First-principles data

## Ti2CoNi2Si10 (space group R-3m, No. 166), V_Si[0] (next to 3 Ni, 6 Si and 1 Ti), 45-atom simulation cell, with respect to the elemental phases
PET-OMat-S (machine-learned potential) results
defect formation energy: 1.6 eV

## TiCoNiZn (space group F-43m, No. 216), Zn_Ti[0], 32-atom simulation cell, with respect to the elemental phases
r²SCAN results
defect formation energy: 1.0 eV

## Ti2TaMoS8 (space group Imm2, No. 44), V_S[0] (site 1 of 4), 24-atom simulation cell, with respect to the elemental phases
rev-vdW-DF2 results
remark: doubtful: it includes the strain energy of another functional's geometry
defect formation energy: 3.3 eV

## Zr6ON5 (space group P63/mcm, No. 193), V_N[0], N-rich
r²SCAN results
defect formation energy: 3.8 eV

## ScPd14Zn (space group P4/mmm), neutral Zn-on-Pd antisite (site 3 of 5), 32-atom cell, from the pure elements
HSE06 results
remark: doubtful: it includes the strain energy of another functional's geometry
defect formation energy: -1.6 eV

## HfAuAl (space group P63/mmc, No. 194), V_Al[0], 36-atom simulation cell, with respect to the elemental phases
r²SCAN results
remark: doubtful: the cell's symmetry or starting geometry may have kept it from a lower structure
defect formation energy: 1.9 eV

## IrPdZnSn (space group I-4m2, No. 119), V_Ir[0], 32-atom simulation cell, with respect to the elemental phases
LDA results
remark: doubtful: it includes the strain energy of another functional's geometry
defect formation energy: 0.9 eV

## LaIrSbO6 (space group P312, No. 149), F_i[0], 27-atom simulation cell, with respect to the elemental phases
r²SCAN+D3(BJ) results
defect formation energy: -1.7 eV

## Rb2KAu3Bi2 (space group R-3m, No. 166), Bi_i[0], 32-atom simulation cell, with respect to the elemental phases
r²SCAN results
remark: doubtful
defect formation energy: 1.5 eV

## Au4Ga3Sn3 (space group P3m1, No. 156), V_Au[0] (site 1 of 4), 40-atom simulation cell, with respect to the elemental phases
MACE-MPA-0 (machine-learned potential) results
defect formation energy: 0.6 eV

## La4IrPdTe2 (space group P2/m, No. 10), Te_Ir[0], 32-atom simulation cell, with respect to the elemental phases
PET-MAD-S 1.6 (machine-learned potential) results
defect formation energy: -2.0 eV

## LaTi2Ir2 (space group I4/mmm, No. 139), Ir_Ti[0], 25-atom simulation cell, with respect to the elemental phases
GGA-PBEsol results
defect formation energy: 0.9 eV